DFT results

| compound | space group | functional | remark | result |
|---|---|---|---|---|
| Zr4CdC3 | P63/mmc | PET-OMAD-S (machine-learned potential) | - | volume of the conventional unit cell 245.9 Å³; number of atoms in the cell 16; volume per atom 15.37 Å³ |
| iron pyroborate (Fe2B2O5) | P-1 | r²SCAN+U | - | volume of the unit cell 182.3 Å³; number of formula units Z 2; volume per atom 10.13 Å³ |
| rhombohedral potassium hexafluoroarsenate | R-3 | MACE-MPA-0 (machine-learned potential) | - | volume of the unit cell (hexagonal axes, Z = 3) 383.7 Å³ |
| VPd2Te4Se2 | P3m1 | PBE+D3(BJ) | - | volume of the unit cell (Z = 1) 203.5 Å³; volume per atom 22.62 Å³ |
| YVRu2 | Fm-3m | r2SCAN meta-GGA | - | unit cell volume 258.1 Å³; number of formula units Z 4 |
| InHf3S6 | P-31m | r²SCAN+rVV10 | - | cell volume 257.8 Å³; number of atoms in the cell 10; volume per atom 25.78 Å³ |
| PtCuAl2 | P2/m | EAM (force field) | doubtful: it relaxed to a cell whose proportions differ from the given one's by over 8% | volume of the conventional unit cell 57.32 Å³; number of formula units Z 1; volume per atom 14.33 Å³ |
| Ca4Li7Al | P2/m | SevenNet-0 (machine-learned potential) | - | volume of the conventional unit cell 318.0 Å³; number of formula units Z 1 |
| RhPt2Cu4Ni | I4/mmm | MACE-MPA-0 (machine-learned potential) | - | unit cell volume (16 atoms) 211.2 Å³; volume per atom 13.20 Å³ |
| Pb2MoWO8 | I-4 | DFT (PBEsol) | - | unit cell volume 354.1 Å³; number of formula units Z 2; volume per atom 14.76 Å³ |
| CsNdO2 | R-3m | SevenNet-l3i5 (machine-learned potential) | - | unit cell volume (hexagonal axes) 248.6 Å³; number of atoms in the cell 12 |
| Ca2H3PO6 | P-62m | DFT (PBEsol) | - | unit cell volume (Z = 1) 122.8 Å³ |